at 0 K, r2SCAN+rVV10 gives RbTiO₁₀N₃ in #4 a largest component of the clamped Pockels tensor of 66.96 pm/V, a largest n³r at constant strain of 314.0 pm/V and a maximum clamped electro-optic figure of merit n³r/ε (ε along the field) of 22.88 pm/V.